ordered Ta0.25Nb0.75W [Pmmm] was studied in r²SCAN, where its reflectivity at 450 nm equals 52 %, its reflectivity at 550 nm equals 51 %, its reflectivity at 633 nm equals 57 % and its reflectivity at 650 nm equals 60 %.
Al1 Cu1 Ni1 Zr1 [F-43m] was studied in r²SCAN, where its reflectivity at 450 nm equals 46 %, its reflectivity at 550 nm equals 39 %, its reflectivity at 633 nm equals 45 % and its reflectivity at 650 nm equals 46 %.
Within r²SCAN, Pt2 Sr1 Zr1 [P4/mmm] is found to have a reflectivity at 450 nm of 45 %, a reflectivity at 550 nm of 49 %, a reflectivity at 633 nm of 51 % and a reflectivity at 650 nm of 51 %.
Cs4 H6 Ir1 [R-3c] was studied in r²SCAN+rVV10, where its reflectivity at 450 nm equals 6 %, its reflectivity at 550 nm equals 4 %, its reflectivity at 633 nm equals 2 % and its reflectivity at 650 nm equals 2 %.
Within r²SCAN, Pd1 Rh2 Zr3 [Cmmm] is found to have a reflectivity at 450 nm of 33 %, a reflectivity at 550 nm of 43 %, a reflectivity at 633 nm of 58 % and a reflectivity at 650 nm of 60 %.
As2 Mn1 Ti1 [P-3m1] was studied in r²SCAN, where its reflectivity at 450 nm equals 43 %, its reflectivity at 550 nm equals 48 %, its reflectivity at 633 nm equals 50 % and its reflectivity at 650 nm equals 50 %.
Within r²SCAN+rVV10, Fr1 Pd1 Te1 [C2/m] is found to have a reflectivity at 450 nm of 23 %, a reflectivity at 550 nm of 15 %, a reflectivity at 633 nm of 23 % and a reflectivity at 650 nm of 25 %.
Within r²SCAN, CaPd3Al2 [P6/mmm] is found to have a reflectivity at 450 nm of 55 %, a reflectivity at 550 nm of 71 %, a reflectivity at 633 nm of 74 % and a reflectivity at 650 nm of 74 %.
Ga3 Mg2 Y1 [P-3m1] was studied in r²SCAN, where its reflectivity at 450 nm equals 69 %, its reflectivity at 550 nm equals 65 %, its reflectivity at 633 nm equals 65 % and its reflectivity at 650 nm equals 65 %.
Within r²SCAN, Ag4 In1 Sc1 [F-43m] is found to have a reflectivity at 450 nm of 67 %, a reflectivity at 550 nm of 68 %, a reflectivity at 633 nm of 71 % and a reflectivity at 650 nm of 72 %.
Within r²SCAN, Ir4 Mg1 [I4/m] is found to have a reflectivity at 450 nm of 70 %, a reflectivity at 550 nm of 67 %, a reflectivity at 633 nm of 67 % and a reflectivity at 650 nm of 67 %.
C1 F1 La2 [R3m] was studied in r²SCAN, where its reflectivity at 450 nm equals 38 %, its reflectivity at 550 nm equals 28 %, its reflectivity at 633 nm equals 30 % and its reflectivity at 650 nm equals 30 %.
Within r²SCAN, B2 Co1 Ti2 [P4/mbm] is found to have a reflectivity at 450 nm of 53 %, a reflectivity at 550 nm of 51 %, a reflectivity at 633 nm of 49 % and a reflectivity at 650 nm of 49 %.
Ru9 Sb8 Zn7 [Fm-3m] was studied in r²SCAN, where its reflectivity at 450 nm equals 45 %, its reflectivity at 550 nm equals 44 %, its reflectivity at 633 nm equals 40 % and its reflectivity at 650 nm equals 39 %.
HfZr2C2 [Immm] was studied in r²SCAN, where its reflectivity at 450 nm equals 36 %, its reflectivity at 550 nm equals 41 %, its reflectivity at 633 nm equals 47 % and its reflectivity at 650 nm equals 47 %.
Within r²SCAN, Ca1 Co1 Ga6 [P4/mmm] is found to have a reflectivity at 450 nm of 54 %, a reflectivity at 550 nm of 57 %, a reflectivity at 633 nm of 53 % and a reflectivity at 650 nm of 51 %.